According to DFT-PBEsol, the (131) surface of TaB [Cmcm] has a surface energy of 3.80 J m-2.
At the PET-OMat-S+D3(BJ) (machine-learned potential) level, a neutral Ga vacancy in GaSi3C3N [Pm] (32-atom cell, from the pure elements) shows a formation enthalpy of 5.53 eV.
At the DFT-r2SCAN level, U₂Co₃Al [P6₃/mmc] shows a mean Bader charge on uranium atoms of 0.81 e, a mean Bader charge on cobalt atoms of -1.07 e and a mean Bader charge on aluminum atoms of 1.61 e.
At the r2SCAN+rVV10 level, Cs₂ZnPH [P2₁/m] shows an energy separation between the two highest valence bands of 0.00 eV.
At the DFT-r2SCAN level, CaRh₂PdGa₄ [R3̄m] shows an average QTAIM atomic volume of Ca of 14.8 Å3, an average QTAIM atomic volume of Rh of 20.5 Å3, an average QTAIM atomic volume of Pd of 15.7 Å3 and an average QTAIM atomic volume of Ga of 16.4 Å3.
According to DFT-r2SCAN, Sc2AsS [R-3m] has a real part of the relative permittivity at 633 nm of 5.3 and an imaginary part of the dielectric function at 633 nm of 5.3.
At the DFT-r2SCAN level, Zn₂VN₃ [Cmc2₁] (absolute temperature 600 K) shows a κ_L,a of 12 W/m-K, a κ_lat (b axis) of 12 W/m-K and a κ_lat (c axis) of 13 W/m-K.
According to DFT-r2SCAN, LuRhF6 [Fm-3m] has an EFG tensor eigenvalue V_zz for Lu of 0.00 ×10²¹ V/m², an EFG tensor eigenvalue V_zz for Rh of 0.00 ×10²¹ V/m², an EFG tensor eigenvalue V_zz for F of 15.8 ×10²¹ V/m² and a quadrupole asymmetry parameter for fluorine of 0.00.
According to DFT-r2SCAN, VPdSi [Pnma] has an average QTAIM atomic volume of V of 11.0 Å3, an average QTAIM atomic volume of Pd of 17.8 Å3 and an average QTAIM atomic volume of Si of 13.9 Å3.
According to DFT-r2SCAN, Sr₈AgZn₂ [Cm] has a number of 4d electrons per silver atom in filled states of 9.9, a barycentre of the filled part of the Ag 4d band referenced to the Fermi energy of -4.89 eV, a number of 3d electrons per zinc atom in filled states of 10 and a barycentre of the filled part of the Zn 3d band referenced to the Fermi energy of -7.26 eV.
At the HSE06 + SOC level, conduction electrons in Sr₃CaSe₄ [Cmmm] shows a 600 K Seebeck coefficient when doped to 1e+18 carriers per cubic centimeter of -578 μV K⁻¹, a 600 K Seebeck coefficient when doped to 1e+19 carriers per cubic centimeter of -381 μV K⁻¹, a 600 K Seebeck coefficient when doped to 1e+20 carriers per cubic centimeter of -192 μV K⁻¹ and a 600 K Seebeck coefficient when doped to 1e+21 carriers per cubic centimeter of -59 μV K⁻¹.
At the r2SCAN with HSE06 band edges level, substitutional F on the O site (F_O) in Lu₂Ti₄O₁₁ [C2/c] (at (0.13, 0.2, 0.95), Wyckoff 8f, defect E_form minimized over allowed chemical potentials) (remark: further charges may be stable) shows a formation energy in the +1 charge state with the Fermi level at the valence band maximum of -3.41 eV.